DFT results

Compound; Symmetry; Case; Functional; Isomer shift δ at the Os site referred to the iridium-189 source [mm/s]
orthorhombic OsCl2F2; Cmmm, #65; 189Os Mössbauer spectrum; r2SCAN+rVV10; 0.74
C2H12Cl4N4O2OsS2; P-4; 189Os Mössbauer spectrum; r2SCAN+rVV10; 0.69